amorphous Sn0.7Si0.3O2 on GaN; r2SCAN with hybrid band edges (remark: a learned potential made the glass); ΔEv (GaN relative to Sn0.7Si0.3O2) 1.615 eV
Ca2N/WS2 monolayer junction; r2SCAN+rVV10; unrelaxed W_sep 1.399 J m⁻²; vertical distance between the monolayer and the surface 2.59 Å; WF of the contact 3.568 eV; vacuum level shift on adding the 2D layer 0.817 eV
Ho2Si4CN6 [P21/c, No. 14]; r2SCAN; average atomic basin volume of holmium from Bader analysis 14.0 Å3; average atomic basin volume of silicon from Bader analysis 3.4 Å3; average atomic basin volume of carbon from Bader analysis 17.1 Å3; average atomic basin volume of nitrogen from Bader analysis 15.3 Å3
body-centered cubic Ta; r2SCAN; tantalum 5d occupation number per atom 4.0; centroid of the occupied Ta 5d PDOS (EF = 0) -1.70 eV
ordered Sn0.5Ge0.25Si0.25 [R3m, No. 160]; GW (G₀W₀@r2SCAN); calculated E_gap 0.6 eV
Mg4As2O [I4/mmm, No. 139]; HSE06; calculated E_gap 1.8 eV
RaSb2O6 [P-31m, No. 162], (10-11) facet, film 11.0 angstroms in thickness; rMS-RPBEl; surface EA 3.7 eV
C28H16N2 [C2/c], at 6 GPa; RS-DDH; calculated lowest direct bandgap 2.527 eV
Na2CaSnTe4 [P2/m]; HSE06; calculated Eg (with SOC) 0.00 eV
C8H4Cl2CuN2S4 [C2/m, No. 12]; r2SCAN+rVV10; Vzz(Cu) -7.56 ×10²¹ V/m²; asymmetry parameter of the electric field gradient at Cu 0.52; size of the Cu NMR quadrupolar coupling CQ 40.2 MHz; highest zero-field quadrupole resonance frequency of the Cu nuclei 21.0 MHz; Vzz(N) -5.62 ×10²¹ V/m²; asymmetry parameter of the electric field gradient at N 0.16
KAs4O6Br [P6/mmm, No. 191]; r2SCAN+rVV10; B/G 2.25; P-wave velocity VP 4.33 km s⁻¹; vt 2.29 km s⁻¹; average sound speed v_avg 2.56 km s⁻¹; Debye characteristic temperature 293 K; amorphous limit of the lattice thermal conductivity 0.73 W m⁻¹ K⁻¹
Pd3CaBa2O6 [Fmmm, No. 69], point defect V_Ba, Wyckoff position 8h (0, 0.23, 0), at the chemical potential limit most favourable to the defect; r2SCAN with HSE06 band edges (remark: further charges may be stable); defect formation energy at mid-gap 1.10 eV
AgPdI3O9 [P-1, No. 2]; r2SCAN; oxygen 2p occupation number per atom 4.8; centroid of the occupied O 2p PDOS (E_VBM = 0) -3.56 eV
HgSe [Pnma, No. 62]; r2SCAN+rVV10; average atomic basin volume of mercury from Bader analysis 25.9 Å3; average atomic basin volume of selenium from Bader analysis 28.8 Å3
Fe9Mn6CrTi6Zr2 [R-3m, No. 166]; r2SCAN; ρ 6.69 g/cm³; energy above the convex hull of competing phases 24 meV/atom; cohesive energy of the solid 4.51 eV/atom; electronic DOS g(EF) 0.58 per eV per atom
IrMgF6 [R-3, No. 148]; r2SCAN; elastic stiffness C11 59.7 GPa; elastic stiffness C12 -2.7 GPa; elastic stiffness C13 30.4 GPa; elastic stiffness C33 89.0 GPa; elastic stiffness C44 48.0 GPa; elastic stiffness C14 -22.4 GPa